Calculated properties

crystal  symmetry  theory  free-carrier plasma frequency [eV]  root-mean-square Fermi velocity [×10⁵ m/s]  product of resistivity and mean free path [×10⁻¹⁶ Ω m²]  ħω_p,min [eV]  largest intraband plasma frequency [eV]  resistivity × MFP along the best axis [×10⁻¹⁶ Ω m²]
orthorhombic Mn<sub>3</sub>NiAl<sub>4</sub>  Pmmm  DFT-r2SCAN  2.73  2.88  20.6  2.12  3.25  13.5